Compound	Space group	Method	Result
InPdMg₅	#123	PBEsol	unit cell volume 146.6 Å³; number of atoms in the cell 7
PtMgLiGe	#216	r²SCAN	unit cell volume 237.9 Å³; number of formula units Z 4
Ni₂Mo₂NbTi₇	#107	PET-OMat-S (machine-learned potential)	unit cell volume 374.1 Å³; number of atoms in the cell 24
Zn₂CdSe₂Te	#156	PBEsol	unit cell volume 156.4 Å³; number of formula units Z 1
Al₄Ga₄Ba₃	#71	r²SCAN	unit cell volume 578.8 Å³; number of formula units Z 2
AlNaS₂	#119	r²SCANh	unit cell volume (8 atoms) 162.0 Å³
Ta₂SiC	#166	r²SCAN+D3(BJ)	unit cell volume (hexagonal axes, Z = 3) 165.7 Å³
EuRhIn	Pnma	r²SCAN	unit cell volume (12 atoms) 270.4 Å³
TiScBr6	R-3	PBEsol	unit cell volume (hexagonal axes, 24 atoms) 644.6 Å³
AlGa₄InAs₆	#156	GFN1-xTB (tight binding)	unit cell volume 285.5 Å³; number of formula units Z 1
InSb₂	#191	LDA	unit cell volume 79.91 Å³; number of atoms in the cell 3
Rb2NpTaS6	R-3m	r²SCAN+rVV10	unit cell volume (hexagonal axes, 60 atoms) 1588 Å³
AgPtLa₂	#123	r²SCAN	unit cell volume 104.1 Å³; number of atoms in the cell 4
Ta₂LuYO₈	#3	MACE-MPA-0 (machine-learned potential)	unit cell volume (Z = 1) 151.1 Å³
beta-Li₃N	-	GAM	unit cell volume (8 atoms) 72.41 Å³
HfSi₅N₈	#166	r²SCAN	unit cell volume (hexagonal axes, 42 atoms) 384.2 Å³; volume per atom 9.148 Å³